DFT results

NbVPt2 in P4/mmm was studied in r²SCAN, where its convex hull distance ΔE_hull equals 42 meV/atom, its cohesive energy equals 6.27 eV atom⁻¹, its total DOS at the Fermi energy equals 0.54 per eV per atom, its Sommerfeld constant without mass enhancement equals 5.12 mJ/(mol K²), its crystallographic density Dx equals 14.68 g/cm³ and its formation energy per atom including spin-orbit coupling equals -0.649 eV atom⁻¹.